At the r2SCAN+rVV10 level, Pb₂S in Pmma, No. 51 shows a net magnetic moment per formula unit of 0.00 μB.
At the rev-vdW-DF2 level, CrCl₃ in P3₂12, No. 153 (remark: another spin order may be lower) shows a net magnetic moment of 3.0 μB per formula unit.
At the r2SCAN+U level, Na₂ZnO₂ in C2/c, No. 15 shows a net magnetic moment of 0.00 μB per formula unit.
At the LAK level, Mg₃ZnV₂O₈ in R-3m, No. 166 (remark: another spin order may be lower) shows a net magnetic moment of 2.00 μB/formula unit.
At the r2SCAN level, YScIn in I4mm, No. 107 shows a net moment of 0.00 μB/formula unit.
According to r2SCAN, BaFeSi3 in I4mm has a total magnetic moment of 2.0 μB per formula unit.
According to r2SCAN+rVV10, V₂OS₃ in P2₁/m, No. 11 (remark: the magnetic order is undecided) has a magnetic moment per formula unit of 2.00 μB.
At the HSE12 level, Ni2V2O7 in C2/m (remark: other calculations of this phase find no net moment) shows a magnetic moment of 4.00 μB per formula unit.
At the v2-sregTM level, CrRu₅Al₄ in P4/mmm, No. 123 (remark: other calculations of this phase find no net moment) shows a total spin moment of 1.17 μB per formula unit.
According to r2SCAN, Mg₃MnO₄ in Pm-3m, No. 221 has a net moment of 0.00 μB/formula unit.
According to HSE06, AgFeIr₂ in Fm-3m, No. 225 (remark: another spin order may be lower) has a total spin moment per formula unit of 5.55 μB.
According to r2SCAN+rVV10, Cs3RhCl2F4 in I4/m has a magnetic moment per formula unit of 0.00 μB.